formula; space group; method; remark; result; lab value
Ca2GeO4; Pnma; DFT-r2SCAN; -; "band-gap shift per unit pressure 37.5 meV/GPa; calculated V(dE_g/dV) -3.44 eV; calculated dE_g^dir/d ln V -3.29 eV; bulk modulus (K) 91.7 GPa"; -
Mg₉V₁₀O₂₄; P-1, triclinic; r2SCAN+U; -; "band-gap shift per unit pressure -5.4 meV/GPa; calculated V(dE_g/dV) 0.92 eV; calculated dE_g^dir/d ln V 0.93 eV; d ln M/d ln V 0.25; bulk modulus (K) 170 GPa"; -
Th3P4; I-43d; DFT-r2SCAN; -; "band-gap shift per unit pressure -19.3 meV/GPa; calculated V(dE_g/dV) 2.13 eV; calculated dE_g^dir/d ln V 0.42 eV; bulk modulus (K) 111 GPa"; bulk modulus = 126 GPa
cesium diiodobromide (CsI₂Br); Pnma, orthorhombic; r2SCAN+rVV10; -; "band-gap shift per unit pressure -29.2 meV/GPa; calculated V(dE_g/dV) 0.35 eV; calculated dE_g^dir/d ln V 0.34 eV; bulk modulus (K) 11.9 GPa"; -
Sn(SeO3)2; Pa-3; DFT-r2SCAN; -; "band-gap shift per unit pressure 126 meV/GPa; calculated V(dE_g/dV) -5.17 eV; bulk modulus (K) 41.2 GPa"; -
calcium dioxide (CaO₂); Pna2₁, orthorhombic; DFT-r2SCAN; -; "band-gap shift per unit pressure 24.5 meV/GPa; calculated V(dE_g/dV) -2.48 eV; calculated dE_g^dir/d ln V -2.40 eV; bulk modulus (K) 101 GPa"; -
C14H15NO2S; P-1; r2SCAN+rVV10; -; "band-gap shift per unit pressure -44.8 meV/GPa; calculated V(dE_g/dV) 0.52 eV; bulk modulus (K) 11.5 GPa"; -
SrCaY₄S₈; R3m, rhombohedral; r2SCAN+rVV10; -; "band-gap shift per unit pressure -22.9 meV/GPa; calculated V(dE_g/dV) 1.41 eV; calculated dE_g^dir/d ln V 1.41 eV; bulk modulus (K) 61.6 GPa"; -
CoMnCrO₄; Imma, orthorhombic; r2SCAN+U; -; "band-gap shift per unit pressure -3.3 meV/GPa; calculated V(dE_g/dV) 0.63 eV; calculated dE_g^dir/d ln V 0.21 eV; d ln M/d ln V 0.55; bulk modulus (K) 191 GPa"; -
Pb₂Se₅; P1, triclinic; r2SCAN+rVV10; -; "band-gap shift per unit pressure -18.7 meV/GPa; calculated V(dE_g/dV) 0.56 eV; calculated dE_g^dir/d ln V 1.86 eV; bulk modulus (K) 29.8 GPa"; -
Ca₂PtSnO₆; P2₁/c, monoclinic; DFT-r2SCAN; -; "band-gap shift per unit pressure 24.7 meV/GPa; calculated V(dE_g/dV) -4.31 eV; calculated dE_g^dir/d ln V -4.31 eV; bulk modulus (K) 175 GPa"; -
Ca₂In₂S₅; P-3m1, trigonal; r2SCAN+rVV10; -; "band-gap shift per unit pressure 56.0 meV/GPa; calculated V(dE_g/dV) -2.32 eV; calculated dE_g^dir/d ln V -2.32 eV; bulk modulus (K) 41.4 GPa"; -
AgMgGe2O6; C2/c; DFT-r2SCAN; -; "band-gap shift per unit pressure -12.5 meV/GPa; calculated V(dE_g/dV) 1.10 eV; calculated dE_g^dir/d ln V 1.53 eV; d ln M/d ln V 0.16; bulk modulus (K) 88.0 GPa"; -
Tb₃FeGaS₇; P6₃, hexagonal; DFT-r2SCAN; "4f levels left out; 4f moments left out"; "band-gap shift per unit pressure -16.8 meV/GPa; calculated V(dE_g/dV) 1.13 eV; calculated dE_g^dir/d ln V 0.36 eV; d ln M/d ln V 0.15; bulk modulus (K) 67.1 GPa"; -
garnet-type calcium scandium germanate; -; DFT-r2SCAN; -; "band-gap shift per unit pressure 35.6 meV/GPa; calculated V(dE_g/dV) -4.66 eV; calculated dE_g^dir/d ln V -4.88 eV; bulk modulus (K) 131 GPa"; -
Zn₂Mn₃O₈; Pmn2₁, orthorhombic; r2SCAN+U; -; "band-gap shift per unit pressure 15.4 meV/GPa; calculated V(dE_g/dV) -2.44 eV; calculated dE_g^dir/d ln V -2.56 eV; d ln M/d ln V 0.37; bulk modulus (K) 159 GPa"; -
CuAuIn₂Te₄; I-4, tetragonal; r2SCAN+rVV10; -; "band-gap shift per unit pressure 61.6 meV/GPa; calculated V(dE_g/dV) -3.20 eV; calculated dE_g^dir/d ln V -3.20 eV; bulk modulus (K) 52.0 GPa"; -
paracostibite cobalt sulfoantimonide; -; DFT-r2SCAN; -; "band-gap shift per unit pressure -8.9 meV/GPa; calculated V(dE_g/dV) 1.03 eV; calculated dE_g^dir/d ln V 0.89 eV; bulk modulus (K) 116 GPa"; -
RbCuCl₂; R-3m, rhombohedral; r2SCAN+rVV10; -; "band-gap shift per unit pressure 73.6 meV/GPa; calculated V(dE_g/dV) -0.72 eV; calculated dE_g^dir/d ln V -0.75 eV; bulk modulus (K) 9.7 GPa"; -
Mg3SnTe4; I-42m; r2SCAN+rVV10; -; "band-gap shift per unit pressure -86.3 meV/GPa; calculated V(dE_g/dV) 3.05 eV; calculated dE_g^dir/d ln V 1.50 eV; bulk modulus (K) 35.3 GPa"; -
ScTiV₂O₆; R3, rhombohedral; r2SCAN+U; -; "band-gap shift per unit pressure -2.9 meV/GPa; calculated V(dE_g/dV) 0.59 eV; calculated dE_g^dir/d ln V 0.20 eV; d ln M/d ln V 0.29; bulk modulus (K) 202 GPa"; -
Mg6Bi2AsN; Fm-3m; DFT-r2SCAN; -; "band-gap shift per unit pressure 91.8 meV/GPa; calculated V(dE_g/dV) -5.72 eV; calculated dE_g^dir/d ln V -5.72 eV; bulk modulus (K) 62.3 GPa"; -
Sr₃SbAs₂; P-62m, hexagonal; r2SCAN+rVV10; -; "band-gap shift per unit pressure -4.1 meV/GPa; calculated V(dE_g/dV) 0.17 eV; calculated dE_g^dir/d ln V -1.13 eV; bulk modulus (K) 40.8 GPa"; -
CuScS₂; C2/m, monoclinic; DFT-r2SCAN; -; "band-gap shift per unit pressure -26.8 meV/GPa; calculated V(dE_g/dV) 2.02 eV; calculated dE_g^dir/d ln V 1.99 eV; bulk modulus (K) 75.3 GPa"; -
BaTi4N6; Cmcm; DFT-r2SCAN; -; "band-gap shift per unit pressure -13.9 meV/GPa; calculated V(dE_g/dV) 2.83 eV; calculated dE_g^dir/d ln V 2.04 eV; bulk modulus (K) 203 GPa"; -
Cd4Se3S; Pmn21; r2SCAN+rVV10; -; "band-gap shift per unit pressure 41.7 meV/GPa; calculated V(dE_g/dV) -2.34 eV; calculated dE_g^dir/d ln V -2.34 eV; bulk modulus (K) 56.1 GPa"; -
CrSnVO₆; P4₂nm, tetragonal; r2SCAN+U; -; "band-gap shift per unit pressure -9.4 meV/GPa; calculated V(dE_g/dV) 2.03 eV; calculated dE_g^dir/d ln V 2.03 eV; d ln M/d ln V 0.28; bulk modulus (K) 217 GPa"; -
BaNbSbO₆; P-31c, trigonal; DFT-r2SCAN; -; "band-gap shift per unit pressure 10.7 meV/GPa; calculated V(dE_g/dV) -0.87 eV; calculated dE_g^dir/d ln V -0.87 eV; bulk modulus (K) 81.8 GPa"; -
MgV₄O₈; Cm, monoclinic; r2SCAN+U; -; "band-gap shift per unit pressure -11.9 meV/GPa; calculated V(dE_g/dV) 1.60 eV; calculated dE_g^dir/d ln V 2.21 eV; d ln M/d ln V 0.21; bulk modulus (K) 134 GPa"; -
trigallium heptachloride (Ga₃Cl₇); Pna2₁, orthorhombic; r2SCAN+rVV10; -; "band-gap shift per unit pressure -69.2 meV/GPa; calculated V(dE_g/dV) 0.81 eV; calculated dE_g^dir/d ln V 0.74 eV; bulk modulus (K) 11.7 GPa"; -
Dy2CdTe4; Fd-3m; r2SCAN+rVV10; 4f levels left out; "band-gap shift per unit pressure -38.7 meV/GPa; calculated V(dE_g/dV) 1.84 eV; calculated dE_g^dir/d ln V 1.84 eV; bulk modulus (K) 47.5 GPa"; -
C₂₀H₁₄N₆PdS₄; P-1, triclinic; r2SCAN+rVV10; -; "band-gap shift per unit pressure 95.6 meV/GPa; calculated V(dE_g/dV) -1.22 eV; calculated dE_g^dir/d ln V -1.46 eV; bulk modulus (K) 12.8 GPa"; -